We ran r²SCAN on LuAu$_3$Al$_7$ [R$\bar{3}$c] and found that its single-crystal elastic constant C11 is 182 GPa, its single-crystal elastic constant C12 is 77.6 GPa, its single-crystal elastic constant C13 is 71.4 GPa, its single-crystal elastic constant C33 is 239 GPa, its single-crystal elastic constant C44 is 80.6 GPa and its single-crystal elastic constant C14 is -1.9 GPa. We ran r²SCAN on Mg$_4$RhPd [P4/mmm] and found that its single-crystal elastic constant C11 is 130 GPa, its single-crystal elastic constant C12 is 60.2 GPa, its single-crystal elastic constant C13 is 53.2 GPa, its single-crystal elastic constant C33 is 68.0 GPa, its single-crystal elastic constant C44 is 62.7 GPa and its single-crystal elastic constant C66 is 55.9 GPa.